Calculated properties

Formula & Space group & Case & Theory & Remark & Result & experimental value \\
\hline
BiAuO2 & C2/m & - & r²SCAN shifted to the HSE06 gap & - & calculated onset above band gap 0.75 eV; onset of direct absorption at 10 per μm 3.50 eV; direct absorption at 589 nm 0.00 per μm; efficiency of an ideal solar cell 0.5 μm thick by direct absorption 5.8 % & - \\
wurtzite AlSb & P6$_3$mc, hexagonal & - & r²SCAN+rVV10 & - & highest phonon frequency 338 cm-1; highest longitudinal phonon frequency at gamma 337 cm-1; mean phonon frequency 199 cm-1; Debye temperature of the mean phonon frequency 382 K; widest phonon gap 138 cm-1; zero point energy 37.1 meV/atom & AlSb (F-43m): zone-centre LO phonon 42.1 meV, or 340 cm⁻¹ (single crystal, 300 K, p-type, infrared reflectivity), Debye temperature 292 K (referred to 0 K) \\
HfRh2Zn & Fm-3m & - & r²SCAN & - & bulk modulus 201 GPa & - \\
ordered Ga$_{0.2}$Al$_{0.8}$Sb & Imm2, orthorhombic & O atom occupying a Sb lattice site, Wyckoff 4d, x = 0, y = 0.1, z = 0.75 & r²SCAN+rVV10 with HSE06 band edges & further charges may be stable & zero phonon line (electron capture at charge +1) 1.04 eV; relaxation energy (electron capture at charge +1) 0.32 eV; mean phonon energy (electron capture at charge +1) 16 meV; lower bound on the Huang Rhys factor (electron capture at charge +1) 20.6; classical barrier to nonradiative capture (electron capture at charge +1) 0.41 eV; emission peak if radiative (electron capture at charge +1) 0.72 eV & - \\
Ba$_4$Cu$_3$SnO$_9$ & Pm$\bar{3}$n, cubic & - & HSE & - & sizes of the largest moments within atomic spheres (Cu) 0.66 μB & - \\
2H Cu$_3$Al martensite & - & - & r²SCAN & - & energy of formation -0.20 eV per atom & Cu3Al (phase not stated): formation enthalpy -16.8 kcal/mol (298 K) \\
(1 1 1)-oriented HfMoN$_2$ surface & Pnma, orthorhombic & - & r²SCAN & - & work function 3.67 eV & - \\
fcc Ar & - & external pressure of 4 GPa & HSE06+BSE & - & binding energy of the lowest direct exciton 1.541 eV; energy of the lowest bright exciton 9.331 eV; refractive index at 589 nm with excitons 1.557 & Ar (solid, Fm-3m) at ambient pressure: exciton binding energy 2.1 eV (single crystal, n=1 Frenkel exciton), refractive index 1.291 (at 589 nm, 20 K) \\
ScPd$_3$(100) (Pm$\bar{3}$m)/CdSe(100) (F$\bar{4}$3m) & - & - & r²SCAN+rVV10 & this method failed a lab check: work of separation & work of separation 2.05 J/m² & - \\
LaIrSn$_3$ & - & slab model of the (100) surface, thickness: approx. 10 Å, indexing: ordered cell, substitution: Ge for outermost Sn & GGA-PBEsol & - & work function 4.02 eV & - \\
SrNi$_2$P$_2$ & I4/mmm, tetragonal & (110) biaxial strain, ε = +2.4% & WC & - & density of states within about 0.2 eV of the Fermi level 0.651 states/eV per atom & - \\
BaRu2O5 & P3m1 & - & r²SCAN & - & density 6.91 g/cm³; energy above competing phases 33 meV/atom; cohesive energy 5.30 eV/atom; states at Fermi level 0.17 per eV per atom & - \\
(1 3 $\bar{1}$)-oriented PbSi$_{23}$Se$_{48}$ surface & C2, monoclinic & - & r²SCAN+rVV10 & - & surface energy 0.14 J/m² & - \\
FeMoO6Sr2 & No. 12 & - & r²SCAN+U & - & wavelength (dip in reflectance) 700 nm; reflectance (dip in reflectance) 8 % & - \\
SrGa & Pnma, orthorhombic & - & r²SCAN & - & resistivity times mean free path along worst axis 38.0 ×10⁻¹⁶ Ω m² & - \\
TlGeRuO$_6$ & P312, trigonal & - & r²SCAN & - & calculated band gap 0.98 eV & - \\
HfPd$_8$Sn$_2$ & C2/m, monoclinic & - & r²SCAN & - & calculated band gap with spin-orbit coupling 0.00 eV & - \\
Mg$_2$Pt$_9$Ru & P4/mmm, tetragonal & - & r²SCAN+rVV10 & - & energy of formation -0.39 eV per atom & - \\
Mg$_9$InBi$_2$ & P4/mmm, tetragonal & - & r²SCAN & - & interband ε2 (0.5 eV) 93; interband ε2 (0.75 eV) 47; interband ε2 (1 eV) 31; interband ε2 (1.25 eV) 34; interband ε2 (1.5 eV) 34; interband ε2 (2 eV) 27 & - \\
V$_2$W$_6$Al & C2/m, monoclinic & - & r²SCAN & - & volume 15.2 Å³ per atom & - \\
SnO monolayer supported on Ga(010) & - & - & r²SCAN+rVV10 & - & unrelaxed work of separation 0.897 J/m²; spacing 2.422 Å; work function of the contact 4.868 eV; change of vacuum level on adding the sheet -1.032 eV & - \\
BaPdSi$_2$ & Pmmn, orthorhombic & - & r²SCAN & - & field gradient Vzz (Ba) -4.99 ×10²¹ V/m²; field gradient's asymmetry (Ba) 0.78; quadrupole coupling size (Ba) 28.5 MHz; highest NQR line (Ba) 15.6 MHz; field gradient Vzz (Pd) 4.54 ×10²¹ V/m²; field gradient's asymmetry (Pd) 0.43 & - \\
Cu$_2$GaCrO$_4$ & P$\bar{3}$m1, trigonal & - & r²SCAN+U & - & nearest neighbours (Cu–O) 1.83 Å; nearest neighbours (Cr–O) 1.99 Å; nearest neighbours (Ga–O) 1.99 Å & - \\
Na3LuO3 & Pm-3m & - & GGA-PBEsol & - & lowest optical phonon at the zone centre (negative if imaginary) 129.2 cm⁻¹; mean electronic relative permittivity 3.693; mean lattice thermal conductivity at 300 K 11.11 W/(m K); mean lattice thermal conductivity at 300 K with a single isotope of each element 11.12 W/(m K); long-wavelength refractive index (mean over directions) 1.922; birefringence (extraordinary less ordinary index) 0.000 & - \\